Calculated properties

We ran r2SCAN on MnFe3 [P4/mmm, tetragonal] (remark: other calculations of this phase find no net moment) and found that its total magnetic moment per formula unit is 7.59 μ_B.